Computed values

1. monoclinic EuNi<sub>8</sub>Ge<sub>3</sub> (C2/c): PBE+U unit cell volume 638.9 Å³, number of formula units Z 4, volume per atom 13.31 Å³
2. vacancy-ordered double perovskite cesium hafnium bromide: PBEsol+D3(BJ)-ATM+SOC volume of the conventional unit cell 1157 Å³, number of formula units Z 4
3. hexagonal TaC (tantalum carbide) (P-62m): DFT-HSE06 unit cell volume 72.09 Å³, number of atoms in the cell 6
4. monoclinic FeCo<sub>2</sub>Ge<sub>4</sub> (C2/m): DFT-r2SCAN unit cell volume 202.7 Å³, number of atoms in the cell 14
5. TaW2ZrS8 (Pmm2): r²SCAN+D3(BJ) unit-cell volume (12 atoms) 232.1 Å³
6. orthorhombic InGa<sub>5</sub>PSb<sub>5</sub> (Pmm2): DFT-PBEsol conventional cell volume (Z = 1) 335.3 Å³, volume per atom 27.94 Å³
7. monoclinic AgAl (P2<sub>1</sub>/m): DFT-r2SCAN unit-cell volume 134.6 Å³, number of formula units Z 4
8. Na2AlGaS4 (I-4): r²SCAN+D3(BJ) volume of the conventional unit cell 352.5 Å³, number of formula units Z 2
9. monoclinic Zr<sub>2</sub>Te<sub>3</sub> (C2/m): r²SCAN+rVV10 unit cell volume 562.6 Å³, number of atoms in the cell 20
10. trigonal CSi<sub>2</sub> (P-3m1): DFT-PBEsol cell volume 76.51 Å³, number of atoms in the cell 6
11. tetragonal Ti<sub>2</sub>CrPt<sub>9</sub> (P4/mmm): DFT-r2SCAN volume of the conventional unit cell 180.1 Å³, number of atoms in the cell 12, volume per atom 15.01 Å³
12. orthorhombic Al<sub>2</sub>SnO<sub>5</sub> (Cmcm): r²SCANh volume of the conventional unit cell 346.9 Å³, number of formula units Z 4
13. tetragonal Pb<sub>2</sub>Sb<sub>2</sub>O<sub>7</sub> (lead antimonate) (I4<sub>1</sub>md): DFT-r2SCAN unit cell volume 609.0 Å³, number of atoms in the cell 44
14. Sr3BSbO3 (P63/mmc): PET-OMat-S (machine-learned potential) cell volume (Z = 2) 346.5 Å³
15. HfZrIrW3 (R3m): DFT-PBEsol conventional cell volume (hexagonal axes, 18 atoms) 315.8 Å³
16. CeZnPO (R-3m): DFT-r2SCAN volume of the conventional unit cell (hexagonal axes, Z = 6) 430.8 Å³